Calculated properties

| Formula | Method | Remark | Phonon contribution to the entropy at 300 K [k_B per atom] | Zero-point energy [meV/atom] |
|---|---|---|---|---|
| non-crystalline Mo44W6B40N10 (at.%) | r²SCAN | a learned potential made the glass | 2.41 | 67.8 |
| amorphous Fe68B32 | r²SCAN | a learned potential made the glass | 2.59 | 57.8 |
| non-crystalline Hf0.48Zr0.31Al0.21O1.7N0.13 | r²SCAN+rVV10 | a learned potential made the glass | 2.23 | 72.1 |
| non-crystalline H10N7Si83 (ρ = 2.344 g/cm³) | r²SCAN+rVV10 | a learned potential made the glass | 2.18 | 78.6 |